α-WC / PBEsol / lattice constant a: 2.901 Å / lattice constant c: 2.831 Å / density: 15.76 g/cm³ / mean distance to the nearest neighbour: 2.193 Å [experiment: a = 2.906, c = 2.837 Å (simple hexagonal, 298 K), density = 15.7 g/cm³ (pore-free)]
CdHgSSe (space group P3m1) / PBEsol / lattice constant a: 4.237 Å / lattice constant c: 6.912 Å / density: 6.551 g/cm³ / mean distance to the nearest neighbour: 2.563 Å
B2 NiAl (space group No. 221) / PBEsol / lattice constant a: 2.862 Å / density: 6.066 g/cm³ / mean distance to the nearest neighbour: 2.479 Å [experiment: a = 2.874 Å (CsCl type, single crystal, 298 K), density = 5.86 g/cm³]
SnSSe, sheet / PBE+D3(BJ) / lattice constant a: 3.740 Å / mean distance to the nearest neighbour: 2.638 Å / height between the outermost atoms: 3.081 Å
half-Heusler MgAgSb / PBEsol / lattice constant a: 6.471 Å / density: 6.223 g/cm³ / mean distance to the nearest neighbour: 2.802 Å / mean distance from Ag to its 8 nearest neighbours: 2.802 Å
In4Ga2P3Sb3 (space group No. 8) / PBEsol / lattice constant a: 14.08 Å / lattice constant b: 4.280 Å / lattice constant c: 12.16 Å / density: 5.280 g/cm³ / mean distance to the nearest neighbour: 2.531 Å / β of the conventional cell: 114.9 °
hexagonal close-packed Li / PBEsol (remark: doubtful: the k-mesh, or the interpolation on it, may be too coarse) / lattice constant a: 3.033 Å / lattice constant c: 5.078 Å / mean distance to the nearest neighbour: 3.033 Å / shortest distance from Li to its first shell of neighbours: 3.033 Å / longest distance from Li to its first shell of neighbours: 3.084 Å [experiment: a = 3.111 Å (hexagonal)]
ordered Ga0.5Al0.5N (space group No. 156), +2% biaxial strain in the (0001) plane / PBEsol / lattice constant a: 3.209 Å / lattice constant c: 5.043 Å / density: 4.605 g/cm³ / mean distance to the nearest neighbour: 1.924 Å / shortest distance from Ga to its first shell of neighbours: 1.956 Å / longest distance from Ga to its first shell of neighbours: 1.966 Å